| formula | symmetry | system | method | remark | result |
|---|---|---|---|---|---|
| Sr2CaBi2 | P-3m1 | conduction-band electrons | HSE06 + SOC | - | Seebeck coefficient (1e+18 cm⁻³ doping, 600 K) -258 μV K⁻¹; Seebeck coefficient (1e+19 cm⁻³ doping, 600 K) -133 μV K⁻¹; Seebeck coefficient (1e+20 cm⁻³ doping, 600 K) -92 μV K⁻¹ |
| WCrPt2 | Cmmm | - | PBEsol+DMFT | not the ground state | largest local d moment surviving at long times in the paramagnet 2.776 μB; max. d-shell μ_inst 3.245 μB |
| TiMoS3Se | P3m1 | ε = +2.25% along [11-20], all other strain components zero | rVV10 | - | lowest optical phonon frequency at Γ (imaginary shown as negative) 24.87 cm⁻¹ |
| FeTa2TeS5 | Cm | - | PBEsol+DMFT | - | largest local d moment surviving at long times in the paramagnet 2.134 μB; max. d-shell μ_inst 2.410 μB |
| Li2CaSnBr6 | R3 | - | r2SCAN+rVV10 | - | energy above the convex hull 28 meV per atom; cohesive energy (E_coh) 3.39 eV/atom; density ρ 3.90 g/cm^3; ΔE_f with SOC -1.599 eV/atom |
| PbSe2O5 | P21/c | - | r2SCAN meta-GGA | - | calculated SOC-corrected minimum direct gap 3.60 eV |
| SiC | P63mc | vacancy-mediated nitrogen diffusion on the silicon sublattice, 4H, -2 charge state, unpaired electrons: 1 | HSE06 hybrid DFT | - | energy barrier for migration within the (0 0 1) plane 6.14 eV; highest TS energy among impurity hops 4.61 eV |
| Ba3PtO4 | I4/mmm | - | BEEF-vdW | - | lowest optical phonon frequency at Γ (imaginary shown as negative) 23.48 cm⁻¹ |
| BaSrO4 | C2/m | - | GW (G0W0 from HSE06) | - | calculated E_g 6.1 eV |
| C7H14BrNO | P-1 | - | r2SCAN + SOC | - | valence-band spin splitting 0.00 meV; linear-in-k valence-band spin-splitting parameter 0.00 eV Å; conduction-electron spin splitting 0.00 meV; conduction-band spin-splitting coefficient α 0.00 eV Å |
| Nb4InGaC2 | P-6m2 | ε_biax = -2.4% in the (0001) plane | TM | - | DOS near E_F (about ±0.2 eV) 0.428 states/eV per atom |
| Co21Sn2B6 | Fm-3m | - | r2SCAN meta-GGA | - | relative change in magnetic moment per unit volumetric strain, (dM/M)/(dV/V) 2.16; incompressibility K 210 GPa |